Calculated properties

## BaSrMgMoO₆ (F4̄3m)
DFT (PBEsol) results
wavenumber of the lowest-lying optical phonon at the Brillouin zone centre (negative if imaginary): -66.66 cm^-1
average ε_∞: 4.929
orientationally averaged refractive index in the long-wavelength limit: 2.220
birefringence (n_e − n_o): 0.000

## Ru-Co-Al compound Ru₃Co₂Al₅ (P2/m)
DFT (PBEsol) results
wavenumber of the lowest-lying optical phonon at the Brillouin zone centre (negative if imaginary): 140.9 cm^-1
electron-phonon mass enhancement parameter λ: 0.258
electronic mean free path at T = 300 K: 10.58 nm

## indium gallium aluminum antimonide InGa₂Al₃Sb₆ (P3m1), at p = 3 GPa
DFT (PBEsol) results
wavenumber of the lowest-lying optical phonon at the Brillouin zone centre (negative if imaginary): 24.49 cm^-1

## hexagonal MgB₂, +1.5% [112̄0] uniaxial strain
hybrid DFT (HSE06) results
remark: doubtful: the k-mesh, or the interpolation on it, may be too coarse
wavenumber of the lowest-lying optical phonon at the Brillouin zone centre (negative if imaginary): 277.4 cm^-1

## Hf-Ru-Au compound Hf₃Ru₂Au (P4/mmm), cell parameters taken from Hf₃Ru₂Cu
DFT (PBEsol) results
wavenumber of the lowest-lying optical phonon at the Brillouin zone centre (negative if imaginary): 61.38 cm^-1

## Zn2In2GaGe (P1)
DFT (PBEsol) results
wavenumber of the lowest-lying optical phonon at the Brillouin zone centre (negative if imaginary): 53.40 cm^-1

## lead tungsten fluoride PbWF₆ (Fm3̄m), cell parameters taken from CaWF₆
PET-MAD-S 1.6 (machine-learned potential) results
wavenumber of the lowest-lying optical phonon at the Brillouin zone centre (negative if imaginary): -113.4 cm^-1

## FrBe₂BO₃F₂ (R32), +2% equibiaxial strain in (0001), other strain components zero
DFT (r2SCAN) results
wavenumber of the lowest-lying optical phonon at the Brillouin zone centre (negative if imaginary): 61.40 cm^-1
average ε_∞: 2.283
orientationally averaged refractive index in the long-wavelength limit: 1.511
birefringence (n_e − n_o): -0.060